Formula; Symmetry; Case; Method; Result
Bi2AuGa; R3m; 3 GPa; DFT (PBEsol); lowest zone-centre optic mode frequency (negative when imaginary) 18.77 cm^-1
YTi2Ni9; P4/mmm; -; DFT (r2SCAN); "⟨V_Bader⟩(Y) 12.5 Å^3; ⟨V_Bader⟩(Ti) 8.9 Å^3; ⟨V_Bader⟩(Ni) 12.9 Å^3"